Simulation summary

At the r²SCAN+rVV10 level, Y2CoRu2 in Immm shows a conventional cell volume of 193.0 Å³ and a number of formula units Z of 2. At the r2SCAN level, tetragonal VCr3Al2 in P4mm, #99 shows a conventional cell volume (Z = 1) of 81.90 Å³. According to r2SCAN, triclinic Rb2CaZn2Si2H10 in P-1, #2 has a conventional cell volume of 292.4 Å³ and a number of formula units Z of 1. At the PBE+D4 level, Cd3ZnTe2Se2 in Pm shows a cell volume of 241.8 Å³ and a number of atoms in the cell of 8. According to PBEsol, rhombohedral LaPdCuGa in R3m, #160 has a cell volume V (hexagonal axes, Z = 3) of 235.6 Å³ and a volume per atom of 19.63 Å³. At the SevenNet-l3i5 (machine-learned potential) level, cubic Mo6AlSi in Pm-3, #200 shows a volume of the unit cell (Z = 1) of 121.1 Å³. According to PET-OMat-S (machine-learned potential), monoclinic La4Zr3TiBi2Sb2 in C2, #5 has a conventional cell volume of 682.4 Å³, a number of formula units Z of 2 and a volume per atom of 28.43 Å³. According to r2SCAN, orthorhombic CuCdAlTe3 in C2221, #20 has a cell volume V (24 atoms) of 715.7 Å³.